Calculated properties

We ran r2SCAN on Zr$_2$IrCu (Fm$\bar{3}$m) and found that its cell volume V (16 atoms) is 281.9 Å³.

We ran MACE-MPA-0 (machine-learned potential) on Cs$_2$HgO$_2$ (I4/mmm) and found that its cell volume V is 293.8 Å³ and its number of atoms in the cell is 10.

We ran PET-OMat-S (machine-learned potential) on PtCuAl (F$\bar{4}$3m) and found that its cell volume V is 190.5 Å³ and its number of atoms in the cell is 12.

When K$_3$Na$_3$Au$_6$As$_4$ (Cm) is calculated with PET-OMat-S (machine-learned potential), the cell volume V is 854.3 Å³ and the number of formula units Z is 2.

When LiAlSeS (Cc) is calculated with r2SCAN, the cell volume V is 343.0 Å³ and the number of formula units Z is 4.

We ran rVV10 on C$_6$H$_{10}$Cl$_4$N$_4$Ni (P$\bar{1}$) and found that its cell volume V (25 atoms) is 300.4 Å³ and its volume per atom is 12.02 Å³.

We ran PBEsol on Fe$_3$Co$_2$Pd (P$\bar{3}$m1) and found that its cell volume V is 71.58 Å³ and its number of atoms in the cell is 6.

When Rb2CrI2Cl2 (Cmce) is calculated with r2SCAN+U+rVV10, the cell volume V is 934.4 Å³ and the number of formula units Z is 4.

We ran PBEsol on ScMo$_2$B$_4$ (Immm) and found that its cell volume V is 137.4 Å³, its number of atoms in the cell is 14 and its volume per atom is 9.817 Å³.

We ran SevenNet-0 (machine-learned potential) on Li2UO3 (C2/m) and found that its cell volume V is 288.7 Å³, its number of formula units Z is 4 and its volume per atom is 12.03 Å³.

When PtPd$_2$In (P4/mmm) is calculated with LDA, the cell volume V (Z = 1) is 61.19 Å³ and the volume per atom is 15.30 Å³.

When Ag3Zn (Pm-3m) is calculated with PBEsol, the cell volume V is 63.95 Å³ and the number of formula units Z is 1.

When Ba$_4$SbBiO (I4mm) is calculated with r2SCAN+rVV10, the cell volume V (Z = 2) is 513.0 Å³.

When KBrF (I4/mmm) is calculated with AM05, the cell volume V is 296.5 Å³, the number of atoms in the cell is 12 and the volume per atom is 24.71 Å³.

We ran PBE on Zn$_4$SSe$_2$Te (C2) and found that its cell volume V (16 atoms) is 385.3 Å³ and its volume per atom is 24.08 Å³.

We ran r2SCAN on CdSnF6 (R-3) and found that its cell volume V (hexagonal axes) is 359.8 Å³ and its number of formula units Z is 3.

We ran r2SCAN on Mg$_2$AlTaO$_6$ (Fm$\bar{3}$m) and found that its cell volume V is 433.3 Å³ and its number of formula units Z is 4.

We ran LDA on C$_2$Cl$_4$N$_3$Bi (Cmcm) and found that its cell volume V is 757.0 Å³, its number of formula units Z is 4 and its volume per atom is 18.92 Å³.

We ran LDA on TiN (R3m) and found that its cell volume V (hexagonal axes) is 110.3 Å³, its number of atoms in the cell is 12 and its volume per atom is 9.191 Å³.

We ran r2SCAN on SrSc$_3$As$_3$ (Pnma) and found that its cell volume V is 687.7 Å³, its number of formula units Z is 4 and its volume per atom is 24.56 Å³.

When CsNi$_{12}$AlTi$_2$O$_{18}$ (C2/m) is calculated with r2SCAN+U, the cell volume V (Z = 2) is 771.8 Å³.

When BaPb (Cmcm) is calculated with PET-MAD-S 1.6 (machine-learned potential), the cell volume V (Z = 4) is 336.8 Å³ and the volume per atom is 42.10 Å³.

We ran r2SCAN on MoPt$_3$ (Pm$\bar{3}$m) and found that its cell volume V is 61.64 Å³ and its number of formula units Z is 1.

When cubic Ti$_2$C is calculated with PET-MAD-S 1.6 (machine-learned potential), the cell volume V is 637.7 Å³, the number of formula units Z is 16 and the volume per atom is 13.29 Å³.